According to DFT (r2SCAN), HfRuPtZn (F$\bar{4}$3m) has an E$_{hull}$ of 0.0 meV per atom, a crystal binding energy relative to isolated atoms of 5.71 eV atom⁻¹, a N(E$_F$) of 0.08 per eV per atom, an unenhanced Sommerfeld coefficient γ of 0.76 mJ/(mol K²), a density ρ of 14.47 g/cm^3 and a heat of formation with spin-orbit effects included of -0.753 eV atom⁻¹.
At the PBEsol+DMFT level, vanadium ditelluride (VTe2) (Pnnm) (remark: not the ground state) shows an electronic specific-heat coefficient γ of 26.775 mJ/(mol K²).